| crystal | symmetry | theory | remark | result |
|---|---|---|---|---|
| MnFe2Ni | R-3m | r2SCAN | - | conventional cell volume (hexagonal axes) 146.6 Å³; number of atoms in the cell 12 |
| NiCo₃Fe₃ | Fmm2, #42 | r2SCAN | - | unit cell volume 314.6 Å³; number of atoms in the cell 28; volume per atom 11.24 Å³ |
| W₅Ta₄ | P3̄m1, #164 | EAM (force field) | - | unit-cell volume 150.2 Å³; number of formula units Z 1 |
| ScGaIn₂N₄ | I4̄, #82 | PET-MAD-S 1.6 (machine-learned potential) | - | cell volume 227.4 Å³; number of formula units Z 2 |
| HoO₃H₃ | Imm2, #44 | r2SCAN+rVV10 | - | unit cell volume (Z = 2) 127.7 Å³ |
| TiSi₂O₆ | Pbca, #61 | r2SCAN | - | cell volume 832.3 Å³; number of atoms in the cell 72; volume per atom 11.56 Å³ |
| ordered Sc₀.₅Ga₀.₅N | P4mm, #99 | r2SCAN | - | cell volume 125.9 Å³; number of atoms in the cell 12; volume per atom 10.49 Å³ |
| Zr₂N | Pnnm, #58 | PBEsol | - | unit cell volume (6 atoms) 94.36 Å³; volume per atom 15.73 Å³ |
| Rh₃Nb | Pm3̄m, #221 | MS0 | - | volume of the unit cell 57.26 Å³; number of atoms in the cell 4; volume per atom 14.31 Å³ |
| RuCoPtSi6 | Imm2 | r2SCAN | doubtful: it relaxed to a cell whose proportions differ from the given one's by over 8% | unit cell volume 254.8 Å³; number of atoms in the cell 18 |
| Zn₄Pd | Immm, #71 | HSE06 | doubtful: it relaxed to a cell whose proportions differ from the given one's by over 8% | cell volume 146.8 Å³; number of formula units Z 2; volume per atom 14.68 Å³ |
| HfSn2S2Se4 | P3m1 | rVV10 | - | unit cell volume (Z = 1) 229.2 Å³ |